PBEsol gives Ti3Ta5C4 [Cm, No. 8] a volume of the unit cell of 318.1 Å³ and a number of formula units Z of 2. r2SCAN predicts that RuSrO3 [R-3c, No. 167] has a unit-cell volume (hexagonal axes, 30 atoms) of 363.9 Å³. r2SCAN+rVV10 gives NpCsCl6 [R-3m, No. 166] a cell volume V (hexagonal axes, Z = 3) of 805.9 Å³. MACE-MPA-0 (machine-learned potential) gives VNb15 [Cmmm, No. 65] a volume of the unit cell (Z = 2) of 575.4 Å³. rVV10 predicts that Kr [Fm-3m, No. 225] has a unit cell volume of 167.5 Å³ and a number of atoms in the cell of 4. MS0 gives PbCoIrMn [F-43m, No. 216] a unit-cell volume of 244.6 Å³, a number of atoms in the cell of 16 and a volume per atom of 15.29 Å³. r2SCAN+D3(BJ) gives Sn2NbZrTe8 [Pm, No. 6] a cell volume of 378.7 Å³, a number of formula units Z of 1 and a volume per atom of 31.56 Å³. HSE06 predicts that Co2Cr [Immm, No. 71] (remark: doubtful: the cell isn't fully relaxed) has a volume of the conventional unit cell (6 atoms) of 76.99 Å³. r2SCAN predicts that Pa3BiTl4O12 [Im-3m, No. 229] has a unit cell volume (40 atoms) of 652.8 Å³ and a volume per atom of 16.32 Å³. PET-OMAD-S (machine-learned potential) gives ZnSc3C [Pm-3m, No. 221] a unit cell volume (5 atoms) of 87.98 Å³. r2SCAN predicts that gaspéite (NiCO3) (remark: not the ground state) has a unit cell volume (hexagonal axes, 30 atoms) of 267.5 Å³. r2SCAN+rVV10 gives In7AlAs8 [P21212] a cell volume V (32 atoms) of 875.2 Å³. PBE gives CdAs [Pbca, No. 61] a cell volume V of 396.0 Å³, a number of formula units Z of 8 and a volume per atom of 24.75 Å³. r2SCANh predicts that ZnCaOS [R3m, No. 160] has a cell volume (hexagonal axes, 12 atoms) of 212.2 Å³. PBEsol predicts that HgZnSeTe [R3m, No. 160] has a unit-cell volume (hexagonal axes) of 340.1 Å³ and a number of formula units Z of 3. r2SCAN+D4 gives Bi2Te3-type In2Te3 a volume of the unit cell (hexagonal axes) of 466.7 Å³, a number of atoms in the cell of 15 and a volume per atom of 31.11 Å³. MS2 predicts that cubic GeTe [Fm-3m] has a unit cell volume (8 atoms) of 203.0 Å³ and a volume per atom of 25.37 Å³. HSE06+D3(BJ) gives Ti2ZrTe6 [P-31m, No. 162] a unit cell volume (9 atoms) of 231.4 Å³. r2SCAN gives HgCa4Se5 [R3m, No. 160] a cell volume (hexagonal axes) of 1022 Å³ and a number of atoms in the cell of 30. PBE+D3 predicts that AuBe5-type Ni5Zr has a cell volume (24 atoms) of 291.6 Å³. WC gives TiMgK2Te4 [I-42m, No. 121] a volume of the unit cell of 514.9 Å³, a number of formula units Z of 2 and a volume per atom of 32.18 Å³. PBEsol predicts that Zn2CaSi2 [I4/mmm, No. 139] has a unit cell volume (10 atoms) of 175.4 Å³ and a volume per atom of 17.54 Å³. r2SCAN gives CdBaCs2As2 [P-4m2, No. 115] a unit cell volume of 229.9 Å³ and a number of atoms in the cell of 6. LDA predicts that VTi2Si3 [Amm2, No. 38] has a cell volume V of 159.9 Å³ and a number of formula units Z of 2. GFN1-xTB (tight binding) gives B3P2N [Cmc2_1, No. 36] a unit-cell volume (Z = 4) of 231.6 Å³. r2SCAN predicts that WP4 [C2/c, No. 15] has a volume of the conventional unit cell of 325.5 Å³ and a number of atoms in the cell of 20. PBEsol gives AuCu3-type In3Y [Pm-3m, No. 221] a unit cell volume (4 atoms) of 95.22 Å³. r2SCAN gives Np2UO6 [Immm, No. 71] a unit-cell volume of 241.0 Å³ and a number of formula units Z of 2. MACE-MPA-0 (machine-learned potential) predicts that Gd2MnCo2 [Immm] (remark: not the ground state) has a cell volume of 185.5 Å³ and a number of atoms in the cell of 10. optB88-vdW predicts that ZrIn2F6 [P-3m1, No. 164] has a volume of the unit cell (9 atoms) of 156.3 Å³. MACE-MPA-0 (machine-learned potential) gives AuCo2V2 [P4/mbm, No. 127] a conventional cell volume (10 atoms) of 129.1 Å³. r2SCANh predicts that K2NiF4-type PbBa2O4 has a unit cell volume of 246.0 Å³ and a number of formula units Z of 2.